At the DFT-PBEsol level, ReRuFeAl [F-43m, no. 216] (on the lattice of MnRuFeAl) shows a net magnetization of 0.38 μ_B/atom. At the r2SCAN+rVV10 level, CuGaTeSe [Cc, no. 9] (at 300 K) shows a lattice thermal conductivity κ_L of 8.8 W m-1 K-1, a κ_L (isotopically pure) of 9.0 W m-1 K-1, a lattice thermal conductivity at a grain size of 100 nm of 4.0 W m-1 K-1, a phonon thermal diffusivity of 5.4 mm²/s, an isochoric heat capacity per unit volume of 1.64 MJ/(m³ K) and an anharmonic phonon linewidth as a percentage of phonon frequency (weighted by heat capacity) of 1.4. At the DFT-r2SCAN level, Hf₂ZrNiCu₂Ga₃ [Amm2, no. 38] shows a per-atom electron population of the occupied Hf(5d) states of 3.1, a Hf 5d-band center vs. E_F (occupied states) of -2.28 eV, a per-atom electron population of the occupied Zr(4d) states of 3.1, a Zr 4d-band center vs. E_F (occupied states) of -2.09 eV, a per-atom electron population of the occupied Ni(3d) states of 8.8 and a Ni 3d-band center vs. E_F (occupied states) of -2.32 eV. According to r2SCAN+rVV10 with HSE06 band edges, C8H6Cl2O4 [Pnma] has an n-type Fermi-level limit below the conduction band edge of -0.41 eV. According to DFT-r2SCAN, CePuRh₂P₂ [P-3m1, no. 164] has an average volume per atom of 18.7 Å^3/atom. According to DFT-r2SCAN, Al₂(CN₂)₃ [R-3c, no. 167] (at 300 K) has a cubic anharmonicity of the forces at classical thermal amplitudes as a percentage of the harmonic term of 13, a four-phonon scattering as a percentage of all scattering of heat-carrying phonons of 16 and a coherence contribution to lattice thermal conductivity in percent of 5. At the DFT-r2SCAN level, WPt₁₂Ga₃ [P4/mmm, no. 123] shows a local magnetic moment on W of 0.16 μB. According to r2SCAN+rVV10, La₂GeS [I4₁/amd, no. 141] has a V_zz(La) of 7.45 ×10²¹ V/m², a η of the EFG at La of 0.82, a magnitude of e²qQ/h at the La site of 37.1 MHz, a highest La NQR frequency of 7.38 MHz, a V_zz(Ge) of -2.44 ×10²¹ V/m² and a η of the EFG at Ge of 0.00. According to r2SCAN+rVV10, Sb₂AsSe₂ [C2/m, no. 12] has a ⟨q_Bader⟩(Sb) of 0.81 e, a ⟨q_Bader⟩(As) of -0.25 e and a ⟨q_Bader⟩(Se) of -0.69 e. According to SOGGA11, CdHg₂S₂Se [Cmc2₁, no. 36] has an E_f of -0.33 eV/atom. At the DFT-HSE06 level, the (100) surface plane of Aurivillius-phase Bi₂W₂O₉ [Pbcn, no. 60] (terminated by a half-occupied layer of O over O and W, from the bulk band edges) shows a surface electron affinity of 5.24 eV. According to DFT-r2SCAN, MnRhAgSn [F-43m, no. 216] has an electronic density of states near the Fermi level (within about 0.2 eV) of 0.446 states/eV per atom, a mean Fermi velocity ⟨v_F⟩ of 7.037 10⁵ m/s, a spin polarisation near the Fermi level of -9.06 %, a Voigt–Reuss–Hill shear modulus of 28.39 GPa, a Young's modulus E in the Hill approximation of 79.53 GPa and an elastic stiffness coefficient c11 of 141.4 GPa. According to r2SCAN+rVV10, AlInP₂(100) [P-4m2] [zincblende (110)] with a SrF₂(110) [Fm-3m] overlayer has a work of separation per unit area of 1.18 J m-2, a minimum atom–atom distance between film and substrate of 1.80 Å and an interfacial dipole of -3.25 eV. At the r2SCAN+rVV10 level, C₁₀H₂₁Br₂N₃ [P2₁, no. 4] shows a per-atom electron population of the occupied Br(4p) states of 5.7 and a barycentre of the filled part of the Br 4p band referenced to the valence band edge E_v of -0.24 eV. At the mBEEF level, W2SeTe3 [Pm] (+2.25% biaxial strain in the (001) plane) shows a calculated band gap of 0.00 eV. According to r2SCAN + spin-orbit coupling, free holes in ZrF₄ [P2₁/c, no. 14] (remark: The holes are so heavy that they may hop rather than move in bands, which the calculation assumes) has a highest power factor normalised by the relaxation time at 300 K of 12 ×10¹⁰ W/(m K² s), a highest power factor normalised by the relaxation time at 600 K of 11 ×10¹⁰ W/(m K² s) and a highest power factor normalised by the relaxation time at 900 K of 10 ×10¹⁰ W/(m K² s). According to DFT-r2SCAN, Ba6Pt2In [C2/m] has an E_f of -0.58 eV/atom. At the DFT-r2SCAN level, La₂CoCuAu [Cmcm, no. 63] shows a worst-axis ρ_0λ of 25.8 ×10⁻¹⁶ Ω m² and a transport spin polarization P_t of 15 %. According to diffusion Monte Carlo on cohesion (with LDA's fixed nodes, against r2SCAN+rVV10), chalcopyrite MgSiN₂ has a diffusion Monte Carlo correction to the cohesive energy of -0.13 eV/atom. According to r2SCAN+rVV10, FeTa4Te4 [Pbam] has a V_zz(Fe) of -1.56 ×10²¹ V/m² and a η of the EFG at Fe of 0.40. According to DFT-HSE06, the (10-1) surface of Cu2InAlSeS3 [P1] (ending in S over In, S and Al, from the bulk band edges) has a surface electron affinity of 4.13 eV. According to DFT-r2SCAN, Sc(TeO3)F [Pnna] has a V_zz(Te) of -47.6 ×10²¹ V/m², a η of the EFG at Te of 0.15, a V_zz(F) of 5.12 ×10²¹ V/m² and a η of the EFG at F of 0.01. At the DFT-HSE06 level, a terbium-on-potassium antisite defect in KTbS₂ [R-3m, no. 166] (remark: further charges may be stable; 4f levels left out) shows a (2+/+) double donor level above the valence band of 2.95 eV, a (2+/+) double donor level below the conduction band of 0.25 eV, a (+/0) donor level above the valence band of 3.13 eV and a (+/0) donor level below the conduction band of 0.06 eV. At the the study of a defect (r2SCAN, against HSE06's band edges) level, phosphorus replacing sulfur in ordered Mg₀.₅Zn₀.₅S [Pna2₁, no. 33] shows a defect formation energy at mid-gap under the most favorable growth conditions of 1.27 eV.